First-principles data

AuMo₄V₅ [P4/mmm] by r2SCAN -> elastic constant C11 369 GPa, elastic constant C12 143 GPa, elastic constant C13 145 GPa, elastic constant C33 326 GPa, elastic constant C44 55.1 GPa, elastic constant C66 58.9 GPa
BiGeSbO6 [P-31c] by r2SCAN -> electronic dielectric constant 4.63, ionic dielectric constant 19.9, RI 2.15, Δn 0.001, normal-incidence reflectivity from ε∞ 0.134, electronic polarizability 15.0 Å³ per formula unit
IrPdLi₄O₆ [C2] by r2SCAN -> energy above the convex hull 34 meV atom⁻¹, cohesive energy 4.37 eV atom⁻¹, crystal density 6.39 g/cm³, E_form (SOC) -1.498 eV atom⁻¹
ordered RbZnAs₀.₅P₀.₅ [P6̄m2], 1/1 superlattice by r2SCAN -> compression modulus 38 GPa
PtTaSe₅ [Cmcm] by r2SCAN+rVV10 -> interband ε2 at 3 eV 8.5, interband ε2 at 5 eV 8.4
ScAgCd2 [Fm-3m], -0.8% biaxial strain in the (111) plane by WC -> electronic DOS in a window of about ±0.2 eV centered on the Fermi energy 0.446 states/eV per atom, avg. Fermi velocity vF 5.672 10⁵ m/s
BeHgTe₂ [Cm], T = 300 K by r2SCAN+rVV10 -> third- to second-order force ratio F3/F2 in percent at classical thermal displacements 22, percent 4-phonon contribution to τ⁻¹ of heat-carrying phonons 22, tunnelling contribution as a percentage of thermal conductivity 5
InCuNiHf [F4̄3m] by r2SCAN -> L* (CIELAB colour) 70, CIELAB a* 7, CIELAB yellow-blue coordinate b* 1, C* (CIELAB color) 8
MoTa₂N₃ [R32], +2% [0001] uniaxial strain by HSE06 -> calculated bandgap energy 0.00 eV
Ir₂FeV [P4/mmm] by r2SCAN -> electronic DOS at the Fermi energy 0.91 per eV per atom
InZnSc [F4̄3m] by SevenNet-l3i5 (machine-learned potential) -> V/N 22.0 Å3/atom
ordered ZnP₀.₅Sb₁.₅ [Cmc2₁] by PET-OMAD-S (machine-learned potential) -> lowest zone-centre optic mode frequency (negative when imaginary) 24.91 cm-1